First-principles data

Compound; Symmetry; System; Method; Remark; Result; lab value
rhombohedral In2PAs; R-3m; -; PBEsol; -; "direction-averaged ρλ 9.747 10⁻¹⁶ Ω m²; ρλ figure of merit for basal-plane transport 9.874 10⁻¹⁶ Ω m²; ρ_0λ along c 9.501 10⁻¹⁶ Ω m²; ν (Hill average) 0.317; longitudinal sound velocity v_l (polycrystalline) 4.309 km/s; transverse elastic wave velocity in the polycrystal 2.229 km/s"; -
cubic ScMgCu4 intermetallic; F-43m; wavelength: 633, thickness: 10; PBE, from the optical spectrum; -; free-carrier plasma energy 4.57 eV; -
tetragonal CaEu4Br4F6; I4/mmm; -; r2SCAN; the magnetic order is undecided; "largest local moment 6.77 μB; saturation magnetisation μ_0M_s 1.09 T; ferromagnetic stabilization energy relative to the lowest competing magnetic order 0.0 meV per magnetic atom"; -
rock-salt ScN; Fm-3m; -3.6% biaxial strain in the (001) plane; PBEsol; -; "mean density of states in a window of roughly ±0.2 eV centred on E_F 0.037 states/eV per atom; elastic strain energy 49.89 meV per atom; ⟨σ_∥⟩ (tension positive) -21.77 GPa"; -
CuAgBr2; P4/mmm; -; PBEsol; doubtful: the cell and its end members may not have kept one structure; mixing enthalpy with respect to Fm-3m AgBr and Fm-3m CuBr 45.36 meV per atom; -
tetragonal TiNbCN; I41md; -; r2SCAN; without LO-TO splitting; highest-frequency Γ mode without LO–TO splitting 659 cm⁻¹; -
triclinic PtXeF6; P-1; -; r²SCAN+D4; -; lattice energy 157.2 kJ/mol; -
epsilon-ZrH2; I4/mmm; at a pressure of 5 GPa; PET-OMAD-S (machine-learned potential); -; "C44 33.09 GPa; ν (Hill average) 0.409; longitudinal sound velocity v_l (polycrystalline) 5.766 km/s; transverse elastic wave velocity in the polycrystal 2.264 km/s; Debye temperature Θ_D from the average sound velocity 372.5 K"; -
MgO; Fm-3m; -3.6% biaxial strain in the (111) plane; WC; -; "hole conductivity effective mass (directional harmonic mean) 0.859 mₑ; elastic strain energy 32.16 meV per atom; ⟨σ_∥⟩ (tension positive) -16.29 GPa"; -
rhombohedral Ba3Mn2O8 (barium manganese oxide); R-3m; -; r²SCAN+U; -; "density 5.33 g/cc; energy above the convex hull of competing phases 1 meV per atom"; density = 5.25 g/cm³
alpha-ZrNI; Pmmn; -; r²SCAN+rVV10; -; "density 5.30 g/cc; E_coh per atom 5.74 eV atom⁻¹"; density = 5.31 g/cm³ (FeOCl type, X-ray density, X-ray powder diffraction)
orthorhombic ZnInAlO4 (zinc indium aluminum oxide); Imma; -; PBE+D3(BJ); -; computed E_g^dir 2.010 eV; -